Calculations on phosphorus-site nitrogen (N_P) in Zn₇P₁₀ (zinc phosphide) (Fdd2) (16b site (0.04, 0.44, 0.86)) with HSE06 yield a transition level above valence band (0/-2) of 2.10 eV and a transition level below conduction band (0/-2) of 0.01 eV.
With r²SCAN+rVV10 with HSE06 band edges, we obtain for Li on Mg's site in MgHg2S3 (Imm2) a transition level above valence band (+1/-1) of 0.33 eV and a transition level below conduction band (+1/-1) of 1.21 eV.
Calculations on B on N's site in β-Si3N4 (P63/m) (site 2c at 1/3 2/3 0.25) with r²SCAN with HSE06 band edges yield a transition level above valence band (-1/-2) of 4.93 eV and a transition level below conduction band (-1/-2) of 0.84 eV.
With DD-RSH-CAM, we obtain for an oxygen vacancy (V_O) in O3-NaRhO₂ a transition level above valence band (0/-1) of 2.78 eV, a transition level below conduction band (0/-1) of 1.57 eV, a transition level above valence band (-1/-2) of 3.32 eV and a transition level below conduction band (-1/-2) of 1.03 eV.